{"compound": "pyrochlore La2Hf2O7", "space_group": "Fd-3m", "method": "r2SCAN+rVV10, corrected for spin-orbit coupling", "formation energy per atom [eV atom⁻¹]": -3.90}
{"compound": "RbSi₂BO₆", "space_group": "P2₁2₁2₁", "method": "r2SCAN meta-GGA", "formation energy per atom [eV atom⁻¹]": -2.84}
{"compound": "SrMgAsBr", "space_group": "R-3m", "method": "r2SCAN+rVV10", "formation energy per atom [eV atom⁻¹]": -1.61}
{"compound": "Y3Cu4Ga2", "space_group": "C2/m", "method": "r2SCAN meta-GGA", "formation energy per atom [eV atom⁻¹]": -0.44}